DFT results

- monoclinic AgAuPdSe in C2/m, monoclinic, superlattice period 2 + 2: r2SCAN mean interatomic distance between silver and its 13 nearest neighbouring atoms 3.112 angstrom, mean interatomic distance between gold and its 13 nearest neighbouring atoms 3.136 angstrom